YRh2B [P6222] by DFT-r2SCAN → elastic constant (C11) 242 GPa, elastic constant (C12) 128 GPa, elastic constant (C13) 141 GPa, elastic constant (C33) 231 GPa, elastic constant (C44) 44.8 GPa
tetragonal WO3 [P4/nmm] by DFT-r2SCAN → mean Bader charge (W) 3.20 e, mean Bader charge (O) -1.07 e